Computed values

Y3Ni8Ga in R3m
functional: DFT-r2SCAN
energy above hull (E_hull): 56 meV per atom
cohesion energy: 4.74 eV/atom
DOS at EF: 0.77 per eV per atom
band-structure Sommerfeld coefficient γ_band: 21.8 mJ/(mol K²)
ρ_calc: 7.78 g/cm3

Mg2Rh in Pnma
functional: DFT-r2SCAN
energy above hull (E_hull): 27 meV per atom
cohesion energy: 3.36 eV/atom
DOS at EF: 0.39 per eV per atom
band-structure Sommerfeld coefficient γ_band: 2.73 mJ/(mol K²)
ρ_calc: 5.10 g/cm3

Ni5SiAs in P4/mmm
functional: PBEsol+DMFT
electronic heat capacity coefficient: 11.116 mJ/(mol K²)

tantalum tetratelluride (TaTe4) in P4/ncc
functional: r2SCAN+rVV10, harmonic, at constant volume
isochoric heat capacity at 298 K from r2SCAN harmonic lattice dynamics: 121.0 J/(mol K)

Ca4DyO(BO3)3 in Cm
functional: DFT-r2SCAN
phonon contribution to the entropy (T = 50 K): 23 J/(mol K)
phonon contribution to the entropy (T = 100 K): 81 J/(mol K)
phonon contribution to the entropy (T = 200 K): 214 J/(mol K)
phonon contribution to the entropy (T = 298 K): 324 J/(mol K)
phonon contribution to the entropy (T = 600 K): 572 J/(mol K)
phonon contribution to the entropy (T = 1000 K): 781 J/(mol K)

V5S4 in I4/m, ε_[001] = -0.5%, uniaxial
functional: PBEsol+DMFT
electronic heat capacity coefficient: 18.315 mJ/(mol K²)

a-ZrO2-Y2O3-HfO2 (molar ratio 78.2:11.7:10.1)
functional: r2SCAN+rVV10
remark: a learned potential made the glass
vibrational entropy at 300 K: 2.32 k_B per atom
zero-point energy per atom: 66.5 meV per atom

Ba3Fe2WO9 in P6_3mc
functional: r2SCAN+U
phonon contribution to the entropy (T = 50 K): 32 J/(mol K)
phonon contribution to the entropy (T = 100 K): 105 J/(mol K)
phonon contribution to the entropy (T = 200 K): 248 J/(mol K)
phonon contribution to the entropy (T = 298 K): 360 J/(mol K)
phonon contribution to the entropy (T = 600 K): 591 J/(mol K)
phonon contribution to the entropy (T = 1000 K): 776 J/(mol K)

TiCrP in P-62m
functional: DFT-r2SCAN
specific heat (300 K): 0.505 J/(g K)
electronic contribution to the heat capacity: 0.9 J/(mol K)

Ba2LaGeS5 in Cmc21
functional: r2SCAN+rVV10
energy above hull (E_hull): 69 meV per atom
cohesion energy: 5.05 eV/atom
DOS at EF: 0.04 per eV per atom
band-structure Sommerfeld coefficient γ_band: 0.81 mJ/(mol K²)
ρ_calc: 4.33 g/cm3

TiP-type HfAs in P6_3/mmc
functional: DFT-r2SCAN
constant-volume heat capacity at 50 K: 16.0 J/(mol K)
constant-volume heat capacity at 100 K: 32.8 J/(mol K)
constant-volume heat capacity at 200 K: 44.2 J/(mol K)
constant-volume heat capacity at 298 K: 47.2 J/(mol K)
constant-volume heat capacity at 600 K: 49.2 J/(mol K)
constant-volume heat capacity at 1000 K: 49.6 J/(mol K)

ZrNiGe in P4/nmm
functional: PBEsol+DMFT
electronic heat capacity coefficient: 5.076 mJ/(mol K²)

LaPdAl in P-6m2
functional: PBEsol+DMFT
electronic heat capacity coefficient: 5.322 mJ/(mol K²)

V4SiTe4S4 in F-43m
functional: DFT-r2SCAN
phonon contribution to the entropy (T = 50 K): 40 J/(mol K)
phonon contribution to the entropy (T = 100 K): 130 J/(mol K)
phonon contribution to the entropy (T = 200 K): 285 J/(mol K)
phonon contribution to the entropy (T = 298 K): 396 J/(mol K)
phonon contribution to the entropy (T = 600 K): 611 J/(mol K)
phonon contribution to the entropy (T = 1000 K): 774 J/(mol K)

Cs6TlGaSb4 in P21/m
functional: r2SCAN, harmonic, at constant volume
isochoric heat capacity at 298 K from r2SCAN harmonic lattice dynamics: 295 J/(mol K)

Sr2InSn6 in Immm
functional: DFT-r2SCAN
energy above hull (E_hull): 100 meV per atom
cohesion energy: 3.15 eV/atom
DOS at EF: 0.38 per eV per atom
band-structure Sommerfeld coefficient γ_band: 8.10 mJ/(mol K²)
ρ_calc: 5.88 g/cm3
heat of formation with spin-orbit effects included: -0.312 eV/atom

Ba4OI6 in P6_3mc
functional: r2SCAN+rVV10
constant-volume heat capacity at 50 K: 173 J/(mol K)
constant-volume heat capacity at 100 K: 232 J/(mol K)
constant-volume heat capacity at 200 K: 261 J/(mol K)
constant-volume heat capacity at 298 K: 267 J/(mol K)
constant-volume heat capacity at 600 K: 273 J/(mol K)
constant-volume heat capacity at 1000 K: 274 J/(mol K)

PdInF6 in P21/c
functional: PBEsol+DMFT
electronic heat capacity coefficient: 12.432 mJ/(mol K²)

RbAlSi in P4/nmm
functional: DFT-r2SCAN
energy above hull (E_hull): 0.0 meV per atom
cohesion energy: 3.12 eV/atom
DOS at EF: 0.16 per eV per atom
band-structure Sommerfeld coefficient γ_band: 1.11 mJ/(mol K²)
ρ_calc: 2.87 g/cm3

Ag2ScCl7 in P-1
functional: a learned potential, harmonic, on a structure that the potential relaxed and DFT didn't
ω_upper/ω_lower of the lowest phonon gap (MLIP, 1 if none): 1
zero-point vibrational energy (ZPVE) from a machine-learning interatomic potential: 31.7 meV per atom
vibrational contribution to the entropy at T = 298 K (ML potential): 354 J/(mol K)

uranium borocarbide (UBC) in Cmcm
functional: DFT-r2SCAN
energy above hull (E_hull): 0.0 meV per atom
cohesion energy: 6.95 eV/atom
DOS at EF: 0.73 per eV per atom
band-structure Sommerfeld coefficient γ_band: 5.16 mJ/(mol K²)
ρ_calc: 11.88 g/cm3
heat of formation with spin-orbit effects included: -0.575 eV/atom

BiFeSbO6 in P-3
functional: r2SCAN+U
constant-volume heat capacity at 50 K: 27.0 J/(mol K)
constant-volume heat capacity at 100 K: 69.3 J/(mol K)
constant-volume heat capacity at 200 K: 136.8 J/(mol K)
constant-volume heat capacity at 298 K: 172.8 J/(mol K)
constant-volume heat capacity at 600 K: 208.8 J/(mol K)
constant-volume heat capacity at 1000 K: 218.7 J/(mol K)

V7SbO20 in P4/n
functional: r2SCAN+rVV10, harmonic
r2SCAN first phonon gap ω_top/ω_bottom (no gap = 1): 1.15
r2SCAN-calculated energy of zero-point motion: 75.8 meV per atom
lattice vibrational entropy (r2SCAN, T = 298 K): 521 J/(mol K)

Hf2MoCo6Al3 in P4/mmm, +3.6% biaxial strain in (001), no Poisson relaxation
functional: PBEsol+DMFT
electronic heat capacity coefficient: 66.05 mJ/(mol K²)

V4InC3 in P63/mmc
functional: DFT-r2SCAN
energy above hull (E_hull): 35 meV per atom
cohesion energy: 6.02 eV/atom
DOS at EF: 0.39 per eV per atom
band-structure Sommerfeld coefficient γ_band: 7.36 mJ/(mol K²)
ρ_calc: 6.70 g/cm3

NiAs2 in C2/c, on the lattice of PdAs2
functional: PBEsol+DMFT
electronic heat capacity coefficient: 5.415 mJ/(mol K²)

Cu3MgTe4 in P-43m
functional: DFT-r2SCAN
energy above hull (E_hull): 108 meV per atom
cohesion energy: 3.03 eV/atom
DOS at EF: 0.60 per eV per atom
band-structure Sommerfeld coefficient γ_band: 11.28 mJ/(mol K²)
ρ_calc: 6.08 g/cm3
heat of formation with spin-orbit effects included: -0.226 eV/atom

AgGaCr4Se8 in F-43m
functional: DFT-r2SCAN
constant-volume heat capacity at 50 K: 94 J/(mol K)
constant-volume heat capacity at 100 K: 214 J/(mol K)
constant-volume heat capacity at 200 K: 302 J/(mol K)
constant-volume heat capacity at 298 K: 326 J/(mol K)
constant-volume heat capacity at 600 K: 343 J/(mol K)
constant-volume heat capacity at 1000 K: 347 J/(mol K)

SrAmHfTiO6 in F-43m
functional: r2SCAN+U
energy above hull (E_hull): 54 meV per atom
DOS at EF: 0.07 per eV per atom
band-structure Sommerfeld coefficient γ_band: 1.5 mJ/(mol K²)
ρ_calc: 8.38 g/cm3
heat of formation with spin-orbit effects included: -3.475 eV/atom

MoRh3Zn2 in P4/mmm
functional: PBEsol+DMFT
electronic heat capacity coefficient: 10.110 mJ/(mol K²)

NiPdGaF6 in C2/c
functional: r2SCAN+U
phonon contribution to the entropy (T = 50 K): 22.5 J/(mol K)
phonon contribution to the entropy (T = 100 K): 68.4 J/(mol K)
phonon contribution to the entropy (T = 200 K): 155.7 J/(mol K)
phonon contribution to the entropy (T = 298 K): 225.9 J/(mol K)
phonon contribution to the entropy (T = 600 K): 369.0 J/(mol K)
phonon contribution to the entropy (T = 1000 K): 480.6 J/(mol K)

Ga2GeO5 in P2/m
functional: PET-MAD, harmonic, at constant volume, on a structure that the potential relaxed and DFT didn't
harmonic vibrational heat capacity at T = 298 K using a machine-learning force field (MLFF): 143.2 J/(mol K)